Within r²SCAN with HSE06 band edges, the Va(O) defect in BaLa2ZnO5 (I4/mcm) (4c position, (x, y, z) = (0, 0, 0), growth chemical potentials minimizing the defect's E_form) (remark: further charges may be stable) is found to have a formation energy with Fermi level at valence band top (charge +2) of -4.13 eV, a formation energy with Fermi level at valence band top (charge +1) of -1.05 eV and a formation energy with Fermi level at valence band top (charge 0) of 1.78 eV.
Within r²SCAN with HSE06 band edges, the Si(Al) defect in Ag2GaAlO4 (P-3m1) (Δμ from equilibrium with the host's decomposition products) (remark: further charges may be stable) is found to have a formation energy with Fermi level at valence band top (charge 0) of 2.47 eV.